Calculations on Yb2(C2O4)(HPO3)2·4H2O (No. 2) with r2SCAN yield an elastic constant (C45) of -4.9 GPa, an elastic constant (C46) of 0.4 GPa and an elastic constant (C56) of 1.8 GPa.
With r2SCAN, we obtain for ScHf3N (Pmn21) an elastic constant (C44) of 71.9 GPa, an elastic constant (C55) of 81.2 GPa and an elastic constant (C66) of 37.4 GPa.
With r2SCAN, we obtain for Ag3Ca4 (No. 166) an elastic constant (C11) of 43.0 GPa, an elastic constant (C12) of 26.9 GPa, an elastic constant (C13) of 24.6 GPa, an elastic constant (C33) of 42.2 GPa, an elastic constant (C44) of 12.9 GPa and an elastic constant (C14) of 1.3 GPa.
Calculations on CuMnO3 (No. 2) with r2SCAN+U yield an elastic constant (C44) of 56.7 GPa, an elastic constant (C55) of 82.6 GPa, an elastic constant (C66) of 98.0 GPa, an elastic constant (C14) of 8.1 GPa, an elastic constant (C15) of -8.3 GPa and an elastic constant (C16) of 26.2 GPa.
With r2SCAN, we obtain for GeP7 (No. 14) an elastic constant (C46) of 2.4 GPa.
Calculations on BBaCu2Se4 (No. 121) with r2SCAN yield an elastic constant (C11) of 103 GPa, an elastic constant (C12) of 65.1 GPa, an elastic constant (C13) of 44.4 GPa, an elastic constant (C33) of 67.1 GPa, an elastic constant (C44) of 21.5 GPa and an elastic constant (C66) of 42.0 GPa.
Calculations on NbPd3Pt4 (No. 139) with r2SCAN yield an elastic constant (C11) of 314 GPa, an elastic constant (C12) of 191 GPa, an elastic constant (C13) of 189 GPa, an elastic constant (C33) of 312 GPa, an elastic constant (C44) of 101 GPa and an elastic constant (C66) of 118 GPa.
Calculations on Cu2GaSSe2 (No. 9) with r2SCAN yield an elastic constant (C46) of -8.3 GPa.
Calculations on NbGa3 (I4/mmm) with r2SCAN yield an elastic constant (C11) of 264 GPa, an elastic constant (C12) of 104 GPa, an elastic constant (C13) of 55.8 GPa, an elastic constant (C33) of 275 GPa, an elastic constant (C44) of 88.0 GPa and an elastic constant (C66) of 127 GPa.
With r2SCAN, we obtain for AgHfNb (No. 129) an elastic constant (C11) of 201 GPa, an elastic constant (C12) of 103 GPa, an elastic constant (C13) of 110 GPa, an elastic constant (C33) of 193 GPa, an elastic constant (C44) of 57.2 GPa and an elastic constant (C66) of 67.5 GPa.
With r2SCAN+rVV10, we obtain for La2Se4Zn (No. 227) an elastic constant (C11) of 79.7 GPa, an elastic constant (C12) of 43.2 GPa and an elastic constant (C44) of 20.9 GPa.
Calculations on CoHf3 (No. 63) with r2SCAN yield an elastic constant (C11) of 179 GPa, an elastic constant (C12) of 58.1 GPa, an elastic constant (C13) of 108 GPa, an elastic constant (C22) of 177 GPa, an elastic constant (C23) of 115 GPa and an elastic constant (C33) of 157 GPa.